DFT results

According to PBEsol, rhombohedral GaBi₂AlO₆ (R3, no. 146) has a unit cell volume (hexagonal axes) of 344.3 Å³ and a number of formula units Z of 3. At the WC level, α-AgGaO₂ (R3̄m, no. 166) shows a unit cell volume (hexagonal axes) of 145.4 Å³ and a number of atoms in the cell of 12. According to r2SCAN, monoclinic NaMn₃O₆ (C2/m, no. 12) has a unit cell volume (Z = 2) of 234.5 Å³. At the PBEsol level, monoclinic Pb₃P₂O₈ (C2, no. 5) shows a unit cell volume of 363.6 Å³, a number of formula units Z of 2 and a volume per atom of 13.98 Å³.